Calculated properties

orthorhombic V<sub>2</sub>O<sub>5</sub> (space group No. 59), [010], [100] shear strain component = +2.25% by MACE-MPA-0 (machine-learned potential) (remark: doubtful: it relaxed to a cell whose proportions differ from the given one's by over 8%) → energy relative to the unstrained cell 0.874 meV/atom, shear stress 0.865 GPa
rhombohedral strontium bismuth telluride (SrBi<sub>2</sub>Te<sub>4</sub>) (space group No. 166), for T = 300 K by r²SCAN+rVV10 → lattice thermal conductivity (a) 2.4 W/(m K), lattice thermal conductivity (b) 2.4 W/(m K), lattice thermal conductivity (c) 0.82 W/(m K)
hexagonal gadolinium cobalt bromide (Gd<sub>2</sub>Co<sub>2</sub>Br) (space group No. 187) by r2SCAN meta-GGA → magnetic moment 2.55 μB per atom
Sn2SbTe2 (space group Pmn21) by r²SCAN+rVV10 → volume 31.7 Å³ per atom
wurtzite GaAs (space group No. 186), -1.5% (11-20) biaxial strain by Tersoff (force field) → lowest optical phonon at the zone centre (negative if imaginary) 97.22 cm⁻¹
monoclinic yttrium iron gallium carbide (Y<sub>2</sub>Fe<sub>2</sub>Ga<sub>2</sub>C) (space group No. 12) by r2SCAN meta-GGA → volume 16.8 Å³ per atom
monoclinic strontium scandium molybdenum oxide (Sr<sub>4</sub>ScMoO<sub>8</sub>) (space group No. 10) by r²SCAN+U shifted to the HSE06 gap → refractive index at long wavelengths 2.10, electronic permittivity 4.39, refractive index at 589 nm 2.15, birefringence at long wavelengths 0.026, birefringence at 589 nm 0.039, onset of direct absorption at 1 per μm 2.98 eV
CsNa2BO3 (space group Pmmn) by r2SCAN meta-GGA → electron Frohlich coupling 2.66, electron polaron binding 128 meV, electron polaron mass 0.74 m_e, hole Frohlich coupling 8.33, mean longitudinal polar phonon 46 meV
trigonal cobalt aluminum silicide (Co<sub>2</sub>AlSi<sub>2</sub>) (space group No. 164), Ru<sub>Al</sub> center, site fraction 1/6 by WC → density of states within about 0.4 eV of the Fermi level 0.441 states/eV per atom, spin polarisation near the Fermi level -7.76 %, net spin moment of the cell 2.803 μB, largest spin moment on one atom 1.214 μB
pyrite-type PtSb2 (space group Pa-3) by rVV10 → isotropic shear modulus 50.4 GPa, isotropic Young's modulus 128 GPa, isotropic Poisson's ratio 0.274, elastic constant C11 191 GPa, elastic constant C12 46.7 GPa, elastic constant C13 46.7 GPa; vs measured: C11 260 GPa (pyrite, single crystal, 298 K, ultrasonic pulse-echo), C12 68 GPa (pyrite, single crystal, 298 K, ultrasonic pulse-echo)
rhombohedral In<sub>6</sub>AlP<sub>6</sub>Sb (space group No. 160) by MACE-MPA-0 (machine-learned potential) → lowest optical phonon at the zone centre (negative if imaginary) 26.14 cm⁻¹
Ba2PO3N (space group Pnma) by r2SCAN meta-GGA → bulk over shear modulus 1.96, longitudinal sound speed 4.96 km/s, transverse sound speed 2.73 km/s, mean sound speed 3.05 km/s, Debye temperature 360 K, minimum lattice thermal conductivity 0.91 W/(m K)
orthorhombic lanthanum cobalt antimonide (La<sub>5</sub>CoSb<sub>2</sub>) (space group No. 55) by r²SCAN+rVV10 → magnetic moment 0.00 μB per atom
Mg2FeMoO6 (space group P1) by r²SCAN+U → electrons per atom (filled shells, Fe 3d) 6.1, band centre from the valence band top (filled shells, Fe 3d) -3.59 eV, electrons per atom (filled shells, Mo 4d) 3.3, band centre from the valence band top (filled shells, Mo 4d) -6.18 eV, electrons per atom (filled shells, O 2p) 5.1, band centre from the valence band top (filled shells, O 2p) -4.19 eV
orthorhombic BrF<sub>3</sub> (space group No. 36) by r²SCAN+rVV10 → calculated band gap 2.76 eV
orthorhombic GaBAsSb (space group No. 25), at 3 gigapascals by DFT (PBEsol) → calculated band gap 0.00 eV
orthorhombic Y<sub>6</sub>Zn<sub>3</sub>AlGa<sub>2</sub> intermetallic (space group No. 71) by DFT (PBEsol) → density of states within about 0.4 eV of the Fermi level 0.642 states/eV per atom, shear modulus (Hill average) 42.54 GPa, Young's modulus (Hill average) 106.2 GPa, highest zone-centre vibration of the computed cell 257.5 cm⁻¹, energy of mixing from Y2ZnAl and Y2ZnGa in the Fm-3m structure -0.979 meV/atom, Poisson's ratio (Hill average) 0.248
rhombohedral LiCa<sub>2</sub>Pd<sub>3</sub> intermetallic (space group No. 166) by r2SCAN meta-GGA → electrons per atom (filled shells, Pd 4d) 9.6, band centre from the Fermi level (filled shells, Pd 4d) -2.80 eV
monoclinic Ba<sub>2</sub>GaGeN (space group No. 11) by HSE06+SOC → undoped conductivity over relaxation time (third, 300 K) 0.00067 ×10¹⁸ per Ω m s, undoped conductivity over relaxation time (third, 600 K) 0.065 ×10¹⁸ per Ω m s, undoped conductivity over relaxation time (third, 900 K) 0.36 ×10¹⁸ per Ω m s
HfSn2 (space group Cmcm), -0.75% biaxial strain in the (001) plane by DFT (PBEsol) → lowest optical phonon at the zone centre (negative if imaginary) 62.25 cm⁻¹
monoclinic Ag<sub>2</sub>As<sub>2</sub>O<sub>7</sub> (space group No. 12) by HSE06 hybrid DFT → sizes of the largest moments within atomic spheres (Ag) 0.53 μB
monoclinic Au<sub>2</sub>Am(SO<sub>4</sub>)<sub>4</sub> (space group No. 12) by r2SCAN meta-GGA → magnetisation 0.25 T
triclinic Pb<sub>3</sub>AlF<sub>9</sub>·H<sub>2</sub>O (space group No. 2) by r²SCAN shifted to the HSE06 gap+SOC → onset of direct absorption at 1 per μm 5.78 eV, calculated onset above band gap 0.06 eV, onset of direct absorption at 10 per μm 6.14 eV, direct absorption at 589 nm 0.00 per μm, efficiency of an ideal solar cell 0.5 μm thick by direct absorption 0.0 %
ScB4N5 (space group I-4m2), on the lattice of AlB4N5 by DFT (PBEsol) → density of states within about 0.2 eV of the Fermi level 0.083 states/eV per atom
tetragonal Sr<sub>2</sub>AgO<sub>2</sub>F<sub>2</sub> (space group No. 139) by r2SCAN meta-GGA → unscreened plasma energy of free electrons 3.40 eV, least unscreened plasma energy over polarisations 0.00 eV, lowest plasmon 2.16 eV, interband onset 3.33 eV, width of clear window above plasmon 1.16 eV, sunlight absorbed by an opaque piece 58 %
rhombohedral In<sub>4</sub>PAs<sub>2</sub>Sb (space group No. 160) by PET-OMAD-S (machine-learned potential) → elastic constant C44 20.97 GPa, Poisson's ratio (Hill average) 0.303, Vickers hardness (empirical estimate) 3.555 GPa, longitudinal speed of sound in a polycrystal 3.907 km/s, transverse speed of sound in a polycrystal 2.078 km/s, elastic Debye temperature 225.0 K
triclinic potassium vanadium selenide (K<sub>2</sub>VSe<sub>3</sub>) (space group No. 2) by r²SCAN+rVV10 shifted to the HSE06 gap → calculated onset above band gap 0.05 eV, onset of direct absorption at 10 per μm 2.82 eV, direct absorption at 589 nm 0.00 per μm, efficiency of an ideal solar cell 0.5 μm thick by direct absorption 16.3 %
orthorhombic Mn<sub>2</sub>Pd<sub>3</sub>In intermetallic (space group No. 65) by r2SCAN meta-GGA → log moment slope with log volume 0.36, hydrostatic bulk modulus 136 GPa
amorphous LaScO3 by r²SCAN+rVV10 (remark: a learned potential made the glass) → mean Born charge (La) 4.12 e, mean Born charge (O) -2.58 e, mean Born charge (Sc) 3.63 e
tetragonal magnesium indium chromium oxide (MgInCrO<sub>4</sub>) (space group No. 91), for T = 600 K by r²SCAN+U → cubic forces at classical thermal displacements percent of harmonic 22, four phonon percent of heat carrying phonons scattering 6, tunnelling percent of conductivity 7
tetragonal Sc<sub>2</sub>FeCuCo<sub>4</sub>C<sub>2</sub> (space group No. 139), at 2 gigapascals by DFT (PBEsol) (remark: without LO-TO splitting) → highest zone-center phonon 733 cm⁻¹
(111)-oriented B2 AuZn surface, Au-terminated, with Zn beneath by r2SCAN meta-GGA → work function 4.59 eV